## In3Ga2Al2Sb7 (I-4m2)
r2SCAN meta-GGA results
unit cell volume: 886.3 Å³
number of atoms in the cell: 28

## radium copper phosphide RaCuP (P6₃/mmc)
r2SCAN+rVV10 results
cell volume V (6 atoms): 146.6 Å³
volume per atom: 24.43 Å³

## KCaBiI6 (P312)
vdW-DF-cx results
volume of the conventional unit cell: 416.4 Å³
number of formula units Z: 1

## lanthanum fluoride sulfide (P4/nmm)
SevenNet-l3i5 (machine-learned potential) results
conventional cell volume: 115.4 Å³
number of formula units Z: 2

## Cs5RbI6 (P2/m)
DFT (PBE) results
unit cell volume (Z = 1): 599.5 Å³

## SrNbO3 (P4/mbm)
DFT (PBE) results
volume of the conventional unit cell: 133.3 Å³
number of atoms in the cell: 10
volume per atom: 13.33 Å³

## WSnS4 (P-6m2)
rev-vdW-DF2 results
unit cell volume: 120.3 Å³
number of atoms in the cell: 6

## ordered Sn₀.₅Ge₀.₅Te (R3̄m)
DFT (PBEsol) results
unit cell volume (hexagonal axes): 338.2 Å³
number of atoms in the cell: 12
volume per atom: 28.18 Å³

## W-Ta compound W₂Ta₃ (Fmmm)
DFT (PBEsol) results
cell volume (20 atoms): 335.2 Å³

## Ac₂MnO₂Se₂ (P4̄m2)
r2SCAN meta-GGA results
unit cell volume: 160.4 Å³
number of formula units Z: 1
volume per atom: 22.92 Å³

## niobium carbide Nb₃C₂ (P4/mbm)
r2SCAN meta-GGA results
conventional cell volume: 121.3 Å³
number of atoms in the cell: 10
volume per atom: 12.13 Å³

## rubidium sodium gadolinium fluoride Rb₂NaGdF₆ (I4/m)
r2SCAN meta-GGA results
unit cell volume (20 atoms): 352.0 Å³
volume per atom: 17.60 Å³

## ordered Cd₀.₂₅Mg₀.₇₅Se (P4̄3m)
WC results
unit-cell volume: 218.0 Å³
number of atoms in the cell: 8

## Zr₄CdSiC₂ (P6̄m2)
DFT (PBEsol) results
cell volume V: 134.5 Å³
number of atoms in the cell: 8
volume per atom: 16.81 Å³

## AlGaB₂N₂As₂ (Pmm2)
MACE-MPA-0+D3(BJ) (machine-learned potential) results
remark: doubtful: it relaxed to a cell whose proportions differ from the given one's by over 8%
unit-cell volume: 112.8 Å³
number of formula units Z: 1

## L12 TiZn₃
r2SCAN meta-GGA results
unit-cell volume: 58.52 Å³
number of atoms in the cell: 4

## manganese diselenide (Fd3̄m)
DFT (PBE) results
volume of the unit cell (Z = 16): 1038 Å³

## barium nickel thorium oxide Ba₂NiThO₆ (Fm3̄m)
r2SCAN meta-GGA results
unit cell volume (40 atoms): 575.2 Å³
volume per atom: 14.38 Å³

## Sn₄F₄I₃Br (Cm)
rVV10 results
volume of the unit cell: 624.8 Å³
number of formula units Z: 2

## strontium nickel oxide Sr₃Ni₂O₆ (R3̄c)
r2SCAN+U results
cell volume (hexagonal axes, 66 atoms): 839.5 Å³
volume per atom: 12.72 Å³

## La2YLuO6 (R3)
OFR2 results
unit-cell volume (hexagonal axes, 30 atoms): 463.1 Å³
volume per atom: 15.44 Å³

## ordered Ga₀.₈₇₅Al₀.₁₂₅As (F4̄3m)
r2SCAN+rVV10 results
volume of the conventional unit cell: 1442 Å³
number of atoms in the cell: 64
volume per atom: 22.53 Å³

## Sn₂GeSi (P3m1)
PET-MAD-S 1.6 (machine-learned potential) results
unit-cell volume: 225.5 Å³
number of formula units Z: 2
volume per atom: 28.18 Å³

## scandium cobalt silicide ScCo₁₆Si₁₅ (R3)
r2SCAN meta-GGA results
unit cell volume (hexagonal axes, 96 atoms): 1039 Å³

## C34H30N4S2 (P-1)
DFT-LDA results
conventional cell volume: 617.1 Å³
number of formula units Z: 1

## RhAg5 (P4/mmm)
SevenNet-l3i5 (machine-learned potential) results
unit cell volume: 103.8 Å³
number of atoms in the cell: 6
volume per atom: 17.30 Å³

## Y₃AsS₂ (P3̄m1)
r2SCAN+rVV10 results
unit cell volume (6 atoms): 132.5 Å³

## RhPt3 (Fmmm)
r2SCAN+SOC results
volume of the unit cell: 238.4 Å³
number of atoms in the cell: 16

## BaTiIrGa (F-43m)
HSE06 hybrid DFT results
conventional cell volume (16 atoms): 307.3 Å³

## Cu3Au-type VIr₃
DFT (PBEsol) results
unit cell volume (4 atoms): 54.71 Å³

## AlTeBr₃Cl₄ (R3)
r2SCAN+D4 results
cell volume V (hexagonal axes, Z = 3): 866.2 Å³

## W₇Sb₁₆O₄₈Te (P1)
r2SCANh results
unit cell volume: 1009 Å³
number of formula units Z: 1
volume per atom: 14.02 Å³